{"formula": "monoclinic Ag2PaRb2Se4", "sg": "C2/m, monoclinic", "xc": "r2SCAN+rVV10", "magnetic moment [μB/atom]": 0.00}
{"formula": "rhombohedral CoF6Pt", "sg": "R-3, rhombohedral", "xc": "r2SCAN+U", "magnetic moment [μB/atom]": 0.38}
{"formula": "tetragonal MgNi14Ti", "sg": "P4/mmm, tetragonal", "xc": "r2SCAN", "magnetic moment [μB/atom]": 0.49}
{"formula": "tetragonal Au3CoPd12", "sg": "P4/mmm, tetragonal", "xc": "r2SCAN", "magnetic moment [μB/atom]": 0.34}
{"formula": "triclinic Bi2CrMgO6", "sg": "P-1, triclinic", "xc": "r2SCAN+U", "magnetic moment [μB/atom]": 0.20}
{"formula": "fluorite-type F2Mg", "xc": "r2SCAN", "magnetic moment [μB/atom]": 0.00}
{"formula": "CuFe2Se4", "sg": "C2/m", "xc": "r2SCAN", "magnetic moment [μB/atom]": 0.79}
{"formula": "monoclinic LaMnO6SrTi", "sg": "P2/c, monoclinic", "xc": "r2SCAN+U", "magnetic moment [μB/atom]": 0.40}
{"formula": "hcp Co", "sg": "P63/mmc", "xc": "PBE0", "remark": "in its own antiferromagnetic order", "magnetic moment [μB/atom]": 0.00, "measured": "saturation moment per atom = 1.72 μB (from saturation magnetisation)"}
{"formula": "tetragonal Co4Mn3", "sg": "I4mm, tetragonal", "xc": "r2SCAN", "magnetic moment [μB/atom]": 2.60}
{"formula": "cubic Be4CuIr3", "sg": "Im-3m, cubic", "xc": "r2SCAN", "magnetic moment [μB/atom]": 0.00}
{"formula": "monoclinic AgF6Pt", "sg": "C2/m, monoclinic", "xc": "r2SCAN", "magnetic moment [μB/atom]": 0.00}